First-principles data

Calculations on bismuth(III) telluride (Bi2Te3) (P-3m1) with r2SCAN+rVV10 yield a density of 7.46 g/cm³, an energy above competing phases of -59 meV/atom and a cohesive energy of 2.79 eV/atom. In the lab, Bi2Te3 (R-3m) shows a cohesive energy of 2.34 eV per atom (heats of formation). In the lab, Bi2Te3 (tetradymite structure, R-3m) shows a density of 7.86 g/cm³ (from X-ray cell). Calculations on Ba2CeUO6 (C2/m) with r2SCAN+U yield a density of 7.14 g/cm³ and an energy above competing phases of -77 meV/atom. Calculations on Pb3O2(TeO3) (Cmc21) with DFT-r2SCAN yield a density of 7.80 g/cm³, an energy above competing phases of -7 meV/atom and a cohesive energy of 4.01 eV/atom. Measurements on Pb3O2(TeO3) (cubic) find a density of 6.65 g/cm³ (powder, calculated from X-ray cell). Calculations on α-zirconium nitride iodide (Pmmn) with r2SCAN+rVV10 yield a density of 5.28 g/cm³, an energy above competing phases of -129 meV/atom and a cohesive energy of 5.72 eV/atom. In the lab, ZrNI (Pmmn) shows a density of 5.31 g/cm³ (FeOCl type, X-ray density, X-ray powder diffraction). Calculations on GdCdAlTiO6 (P-1) with r2SCAN+U yield a density of 6.83 g/cm³ and an energy above competing phases of 7 meV/atom. With DFT-PBE, we obtain for BaLaSi (P4/nmm) a density of 4.91 g/cm³, a cohesive energy of 3.94 eV/atom and a states at Fermi level of 1.32 per eV per atom. With DFT (LDA), we obtain for AgCdI3 (Cc) a density of 5.74 g/cm³. With r2SCAN+rVV10, we obtain for LiV2F7 (C2221) a density of 3.71 g/cm³, an energy above competing phases of 6 meV/atom and a cohesive energy of 5.06 eV/atom. Calculations on Mg2Rh5GeB2 (P4/mbm) with DFT-PBE yield a density of 8.43 g/cm³, an energy above competing phases of -106 meV/atom, a cohesive energy of 5.42 eV/atom and a states at Fermi level of 0.22 per eV per atom. With r2SCAN+U, we obtain for V4Si2O11 (P1) a density of 4.14 g/cm³. With DFT-r2SCAN, we obtain for NaBa2N (P63/mmc) a density of 3.53 g/cm³, an energy above competing phases of 8 meV/atom, a cohesive energy of 2.92 eV/atom and a states at Fermi level of 0.51 per eV per atom. With DFT-r2SCAN, we obtain for NbOs2Ir (Cmcm) a density of 18.61 g/cm³, a cohesive energy of 7.76 eV/atom and a states at Fermi level of 0.69 per eV per atom.